DFT results

r²SCAN predicts that Fe2Pt9In (P4/mmm) has a shear modulus of 81.5 GPa, a Young's modulus of 219 GPa, a Poisson ratio of 0.35, a calculated density of 18.1 g/cc, a hydrostatic bulk modulus of 237 GPa and a universal anisotropy factor A_U of 0.28.
DD-RSH-CAM predicts that a tin substitutional on antimony (Sn_Sb) in orthorhombic BiSbSe3 has a (+/-) level relative to the valence band maximum of 0.57 eV and a (+/-) level's depth below the conduction band minimum of 0.70 eV.
r2SCAN+D3(BJ) gives an atomically thin sheet of Bi2S2Te (R-3m) (1 layer) a cleavage energy E_cl of 0.3 J/m^2.
HSE06 predicts that Fe(OH)Br (C2/m) has a calculated minimum direct energy gap of 3.92 eV.